We ran MACE-MPA-0+D3(BJ) (machine-learned potential) on Cs₃AsO₄ in Imm2 and found that its frequency of the lowest Γ-point optical mode (negative values denote imaginary frequencies) is 52.14 cm^-1.

We ran PBEsol on MgLaNi₂P₂ in P3̄m1 and found that its frequency of the lowest Γ-point optical mode (negative values denote imaginary frequencies) is 117.5 cm^-1.

When TiAgCu in I4mm is calculated with HSE06, the frequency of the lowest Γ-point optical mode (negative values denote imaginary frequencies) is 167.2 cm^-1.

When HfScZn₂ in Fm3̄m is calculated with PBEsol, the frequency of the lowest Γ-point optical mode (negative values denote imaginary frequencies) is 143.3 cm^-1, the electron-phonon coupling parameter is 0.306 and the mean free path of electrons at 300 K is 3.784 nm.

We ran PET-MAD-S 1.6+D3(BJ) (machine-learned potential) on Sn₃S₄Se₂ in C2/m (-3% uniaxial strain along [010]) and found that its frequency of the lowest Γ-point optical mode (negative values denote imaginary frequencies) is 53.62 cm^-1.

We ran PBEsol on MgCdHgSe₃ in Cm and found that its frequency of the lowest Γ-point optical mode (negative values denote imaginary frequencies) is 30.08 cm^-1.

We ran MACE-MPA-0 (machine-learned potential) on BeZn₄SeTe₄ in Imm2 and found that its frequency of the lowest Γ-point optical mode (negative values denote imaginary frequencies) is 42.30 cm^-1.

When Bi₂SSe₂ in C2/m is calculated with r2SCAN+D3(BJ), the frequency of the lowest Γ-point optical mode (negative values denote imaginary frequencies) is 33.92 cm^-1.

We ran r2SCAN+D4 on CaIn2O4 in Cmcm and found that its frequency of the lowest Γ-point optical mode (negative values denote imaginary frequencies) is 54.92 cm^-1, its mean clamped-ion dielectric constant is 4.225 and its mean long-wavelength refractive index is 2.055.

We ran LDA on Sr₂ZrO₂Te₂ in I4/mmm and found that its frequency of the lowest Γ-point optical mode (negative values denote imaginary frequencies) is 66.22 cm^-1, its onset energy of strong light absorption (abs. coeff. 10/μm) is 1.734 eV, its reflectance R at λ = 589 nm is 31.50 %, its index of refraction n for 589 nm light is 3.337, its k (589 nm) is 0.823 and its index of refraction n for 193 nm light is 1.652.

When IrPt₄ in I4/m (-2% uniaxial strain along [110]) is calculated with HSE06, the frequency of the lowest Γ-point optical mode (negative values denote imaginary frequencies) is 86.51 cm^-1.

When BaLi₂AgZn in I4mm is calculated with HSE06, the frequency of the lowest Γ-point optical mode (negative values denote imaginary frequencies) is 73.08 cm^-1.